Simulation summary

r²SCAN gives Ti3Zn in P63/mmc a shear modulus of 56 GPa and a tensile modulus of 142 GPa.
r²SCAN gives FeNi12Rh5 in Cmmm a free-carrier plasma frequency of 4.79 eV, a Fermi velocity vF (rms) of 3.41 ×10⁵ m/s, a product of resistivity and mean free path of 9.59 ×10⁻¹⁶ Ω m², a minimum plasma frequency of 4.51 eV, a largest intraband plasma frequency of 5.03 eV and a best-axis ρλ of 8.74 ×10⁻¹⁶ Ω m².